DFT results

Crystal & Space group & Functional & Result \\
\hline
TeSeO$_{4}$ & P2$_{1}$ & r²SCAN+rVV10 & volume of the conventional unit cell 338.9 Å³; number of formula units Z 4; volume per atom 14.12 Å³ \\
AgSnSb2Te4 & P2/m & r²SCAN+rVV10 & volume of the conventional unit cell (Z = 1) 235.0 Å³; volume per atom 29.38 Å³ \\